{"formula": "InAl3BAs5", "sg": "R3m", "xc": "PBEsol", "volume of the conventional unit cell (hexagonal axes) [Å³]": 660.8, "number of atoms in the cell": 30}
{"formula": "WCrN2", "sg": "No. 160", "xc": "PBEsol", "remark": "not the ground state", "volume of the conventional unit cell (hexagonal axes) [Å³]": 109.9, "number of atoms in the cell": 12, "volume per atom [Å³]": 9.161}
{"formula": "AuAgI2", "sg": "No. 12", "xc": "PBEsol", "volume of the conventional unit cell (Z = 2) [Å³]": 253.7}
{"formula": "Sc2N", "sg": "I41/amd", "xc": "r²SCAN", "volume of the conventional unit cell (Z = 4) [Å³]": 191.6, "volume per atom [Å³]": 15.97}
{"formula": "BaLa2O4", "sg": "Fd-3m", "xc": "PET-OMat-S (machine-learned potential)", "volume of the conventional unit cell [Å³]": 1172, "number of atoms in the cell": 56}
{"formula": "silicon monotelluride", "sg": "No. 160", "xc": "r2SCAN+rVV10", "volume of the conventional unit cell (hexagonal axes, Z = 3) [Å³]": 148.4, "volume per atom [Å³]": 24.74}
{"formula": "CuIrCoSi", "sg": "No. 216", "xc": "r²SCAN", "volume of the conventional unit cell (Z = 4) [Å³]": 191.2, "volume per atom [Å³]": 11.95}
{"formula": "Hf3ScC2O2", "sg": "No. 156", "xc": "mBEEF", "volume of the conventional unit cell [Å³]": 97.07, "number of atoms in the cell": 8}
{"formula": "Mo2Ta2O11", "sg": "No. 166", "xc": "r²SCAN", "volume of the conventional unit cell (hexagonal axes) [Å³]": 707.9, "number of atoms in the cell": 45}
{"formula": "Ni3MoGe2Si2", "sg": "No. 6", "xc": "MACE-MPA-0 (machine-learned potential)", "volume of the conventional unit cell (Z = 1) [Å³]": 109.2}
{"formula": "Mg2Si5N8", "sg": "No. 9", "xc": "HSE06", "volume of the conventional unit cell [Å³]": 672.0, "number of atoms in the cell": 60}
{"formula": "Mg2PbZrO6", "sg": "Fm-3m", "xc": "PBEsol", "volume of the conventional unit cell (Z = 4) [Å³]": 557.2}
{"formula": "BNbO4", "sg": "No. 141", "xc": "PBE", "volume of the conventional unit cell (Z = 4) [Å³]": 216.6}
{"formula": "Hf15CaSi16", "sg": "No. 8", "xc": "r²SCAN", "volume of the conventional unit cell [Å³]": 1100, "number of formula units Z": 2, "volume per atom [Å³]": 17.18}
{"formula": "Al2GaInN3P", "sg": "No. 8", "xc": "r²SCAN", "volume of the conventional unit cell [Å³]": 223.1, "number of atoms in the cell": 16, "volume per atom [Å³]": 13.94}
{"formula": "SnGe9", "sg": "Imm2", "xc": "GFN1-xTB (tight binding)", "volume of the conventional unit cell (20 atoms) [Å³]": 499.8, "volume per atom [Å³]": 24.99}
{"formula": "WAc2LiO6", "sg": "No. 14", "xc": "r2SCAN+U", "volume of the conventional unit cell [Å³]": 264.0, "number of atoms in the cell": 20, "volume per atom [Å³]": 13.20}
{"formula": "ordered Ge0.75Si0.25O2", "sg": "No. 65", "xc": "PBE", "volume of the conventional unit cell (24 atoms) [Å³]": 225.8}
{"formula": "Pd2RuMg3Si3", "sg": "No. 189", "xc": "PBEsol", "volume of the conventional unit cell [Å³]": 134.9, "number of atoms in the cell": 9}
{"formula": "ordered In0.5Ga0.5N", "sg": "No. 8", "xc": "PBE+D3(BJ)", "volume of the conventional unit cell (24 atoms) [Å³]": 330.1}
{"formula": "Ni10PtPdFe4", "sg": "No. 10", "xc": "EAM (force field)", "volume of the conventional unit cell [Å³]": 183.4, "number of atoms in the cell": 16}
{"formula": "Al2PSb", "sg": "No. 156", "xc": "PBEsol", "volume of the conventional unit cell [Å³]": 98.33, "number of formula units Z": 1}
{"formula": "CuLi4AsBrCl", "sg": "No. 44", "xc": "r2SCAN+D3(BJ)", "volume of the conventional unit cell [Å³]": 340.6, "number of atoms in the cell": 16}
{"formula": "GaPt2La", "sg": "No. 194", "xc": "BLYP", "volume of the conventional unit cell [Å³]": 177.7, "number of formula units Z": 2}